Simulation summary

P4/nmm AgLaOS(001) on Pmc21 InGaN2(100) [wurtzite (11-20)]
functional: r2SCAN+rVV10 with HSE06 band edges
valence offset (film less substrate): -0.35 eV
conduction offset (film less substrate): 0.45 eV

lanthanum cobalt arsenide (LaCoAs) (I4$_{1}$md)
functional: r2SCAN+rVV10
remark: doubtful: a missing or small moment may come from starting with too little spin, or none
formation energy: -0.9 eV per atom

intermetallic Ni$_{12}$Ga$_{3}$Sn (P4/mmm)
functional: DFT-r2SCAN
net spin moment (with spin-orbit coupling): 3.02 μB per formula unit

intermetallic MgZr$_{2}$ (Cmcm)
functional: DFT-r2SCAN
states at the Fermi level per eV per atom of its element (Zr 4d): 0.82